{"formula": "zinc-blende ZnS", "sg": "F-43m", "case": "at 2.5 GPa", "expt.": "ZnS (zincblende, F-43m) at ambient pressure: linear thermal expansion coefficient = 6.4 10⁻⁶/K (293 K)", "xc": "PBEsol", "remark": "doubtful", "mean linear expansion coefficient α at 300 K [10⁻⁶/K]": 4.899}
{"formula": "ZnO", "sg": "F-43m", "case": "at 3 GPa", "expt.": "ZnO (P63mc) at ambient pressure: linear thermal expansion coefficient = 4 10⁻⁶/K (average coefficient)", "xc": "PBEsol", "remark": "doubtful", "mean linear expansion coefficient α at 300 K [10⁻⁶/K]": 1.990}